Na4HgF7 (Cm, #8) by r²SCAN => atomic volume 13.6 Å^3/atom
R-3m GeSb2Te4(0001) on Pnnm CaBr2(100) by r2SCAN+rVV10 => W_sep 0.12 J/m², shortest interatomic distance across the interface 3.74 Å, interfacial dipole energy -0.14 eV
Sc2FeGe2 (C2/m, #12) by r²SCAN => Fermi-level DOS projected onto Sc 3d orbitals (per eV per Sc atom) 0.51, Fermi-level DOS projected onto Fe 3d orbitals (per eV per Fe atom) 0.58, Fermi-level DOS projected onto Ge 4s orbitals (per eV per Ge atom) 0.008, Fermi-level DOS projected onto Ge 4p orbitals (per eV per Ge atom) 0.11
K2PtCl6-type Cs2TcCl6 by r2SCAN+rVV10 => energy above the hull (EAH) 0.0 meV per atom, energy of cohesion 3.58 eV atom⁻¹, mass per unit volume 3.65 g/cm3
YCr(BO3)2 (R-3, #148) by HSE => calculated band gap 5.16 eV
Cl (Cmce, #64) by r2SCAN+D3(BJ) => frequency of the lowest Γ-point optical mode (negative values denote imaginary frequencies) 47.55 1/cm
inverse Heusler Mn2NiGe by r²SCAN => g(E_F) 0.52 per eV per atom
CeNCl (R-3m, #166) by r2SCAN+rVV10 => V_zz at the Cl nucleus 1.22 ×10²¹ V/m², quadrupole asymmetry parameter for chlorine 0.00, Cl quadrupolar coupling constant C_Q (absolute value) 2.41 MHz, highest pure quadrupole resonance frequency of chlorine 1.20 MHz
film of Au(111) [Fm-3m] on KTbS2(0001) [R-3m], lattice match 3 by r2SCAN+rVV10 with HSE06 band edges (remark: this method failed a lab check: a barrier's change between two metals on one substrate; 4f levels left out) => Schottky barrier height for electrons 2.86 eV, Schottky barrier height for holes 0.278 eV
CuMn3Fe8O16 (R3m, #160) by r2SCAN+U => 3d-projected electron count per Cu site in the occupied bands 9.3, normalized first moment of the occupied Cu 3d projected density of states about E_F -2.08 eV, 3d-projected electron count per Mn site in the occupied bands 5.2, normalized first moment of the occupied Mn 3d projected density of states about E_F -2.49 eV, 3d-projected electron count per Fe site in the occupied bands 5.7, normalized first moment of the occupied Fe 3d projected density of states about E_F -6.44 eV
LiEuGe2 (Pnma, #62) by r²SCAN => worst-axis ρ_0λ 50.1 ×10⁻¹⁶ Ω m²
ZrPtSi3 (P2/m, #10) by r²SCAN => L* 77, CIE 1976 a* coordinate 0.00, CIE b* 2, CIELAB chroma 2